tetragonal Nb$_2$YbLiO$_6$F [I$\bar{4}$m2] / hybrid DFT (HSE06) / calculated E$_g$ (direct): 0.22 eV
layered perovskite lanthanum dititanate [P2$_1$] / hybrid DFT (HSE06) / calculated E$_g$ (direct): 4.59 eV / calculated band gap including spin-orbit coupling: 4.56 eV / ρ: 5.79 g/cc / E$_{compound}$ − E$_{competing}$ phases: -19 meV atom⁻¹ [measured: optical gap 4.0 eV, density 5.78 g/cm³ (monoclinic layered perovskite, theoretical density from unit cell)]